Simulation summary

SevenNet-l3i5 (machine-learned potential) gives CsKLi2Cd2O4 in Cm a cell volume V of 347.1 Å³, a number of formula units Z of 2 and a volume per atom of 17.36 Å³.